Task: estimate the SevenNet-0 (machine-learned potential) result for Rb$_2$PdF$_2$I$_2$ [Pmm2, #25].
Answer: unit cell volume 227.5 Å³, number of formula units Z 1 and volume per atom 32.51 Å³

Task: estimate the GGA-PBE result for HfFeSe [F-43m].
Answer: unit cell volume (12 atoms) 195.9 Å³

Q: What does RPBE give for CsCl-type LuHg?
A: The cell volume V is 50.79 Å³ and the number of atoms in the cell is 2.

Q: What does r2SCAN+U+rVV10 give for Li2MnBr6 [R-3]?
A: The cell volume V (hexagonal axes, 27 atoms) is 662.3 Å³ and the volume per atom is 24.53 Å³.

Q: What does r²SCAN give for CsRhCdH$_6$ [P312, #149]?
A: The volume of the unit cell is 134.6 Å³, the number of atoms in the cell is 9 and the volume per atom is 14.96 Å³.

Q: What does r²SCAN give for ZrNi$_5$B$_2$ [Immm, #71]?
A: The volume of the conventional unit cell is 167.0 Å³ and the number of atoms in the cell is 16.

Q: What does r²SCAN give for SrAs$_2$P [C2/m, #12]?
A: The cell volume V is 391.4 Å³ and the number of atoms in the cell is 16.

Task: estimate the rev-vdW-DF2 result for SrSc$_2$S$_4$ [I422, #97].
Answer: unit-cell volume 358.4 Å³, number of atoms in the cell 14 and volume per atom 25.60 Å³

Q: What does MACE-MPA-0 (machine-learned potential) give for In$_3$Ga$_2$P$_2$As$_3$ [R3m, #160]?
A: The conventional cell volume (hexagonal axes) is 782.3 Å³ and the number of atoms in the cell is 30.

Q: What does HSE give for ZnGa$_4$As$_4$S [R3m, #160]?
A: The unit-cell volume (hexagonal axes) is 673.8 Å³ and the number of atoms in the cell is 30.

Task: estimate the HSE result for Be3SeS2 [Cmc21].
Answer: cell volume V 1095 Å³ and number of formula units Z 12

Q: What does PET-OMat-S (machine-learned potential) give for In$_2$GaNSb$_2$ [Imm2, #44] (remark: doubtful: it relaxed to a cell whose proportions differ from the given one's by over 8%)?
A: The volume of the unit cell (12 atoms) is 302.2 Å³.

Q: What does SOGGA give for LaCo$_2$Ga$_5$ [Immm, #71]?
A: The cell volume (Z = 2) is 259.3 Å³.

Task: estimate the r2SCAN+rVV10 result for Mg$_2$Sc$_2$Te$_5$ [P6$_3$/mmc, #194].
Answer: cell volume V (Z = 2) 508.7 Å³

Q: What does HSEsol give for GaAl$_3$O$_6$ [R3, #146]?
A: The conventional cell volume (hexagonal axes, 30 atoms) is 257.7 Å³ and the volume per atom is 8.590 Å³.

Q: What does PET-OMat-S (machine-learned potential) give for HgZn4S3Se2 [Imm2]?
A: The volume of the unit cell (20 atoms) is 456.1 Å³.

Task: estimate the r²SCAN result for Ga$_3$AlO$_3$ [C2/m, #12].
Answer: conventional cell volume (Z = 20) 1740 Å³ and volume per atom 12.43 Å³

Task: estimate the r2SCAN+rVV10 result for rock-salt HfN.
Answer: unit-cell volume (Z = 4) 91.42 Å³ and volume per atom 11.43 Å³

Q: What does r²SCAN give for Cu6Zn6Al [I4/mmm]?
A: The unit cell volume (Z = 2) is 328.1 Å³.

Q: What does LDA give for Mg3ZnO4 [P4/mmm]?
A: The unit cell volume is 72.91 Å³ and the number of formula units Z is 1.

Task: estimate the r²SCAN result for Ta$_5$W$_{17}$SiSb [I4mm, #107].
Answer: unit cell volume (Z = 2) 804.0 Å³ and volume per atom 16.75 Å³

Task: estimate the PET-OMat-S (machine-learned potential) result for MnCoAl$_2$ [P4/mmm, #123].
Answer: unit cell volume 49.34 Å³ and number of formula units Z 1

Task: estimate the r²SCAN result for Hf$_4$GaAsN$_2$ [P$\bar{6}$m2, #187].
Answer: volume of the unit cell 122.7 Å³ and number of formula units Z 1

Task: estimate the LDA result for MgTiO$_3$ [I4/mcm, #140].
Answer: unit cell volume 201.8 Å³ and number of formula units Z 4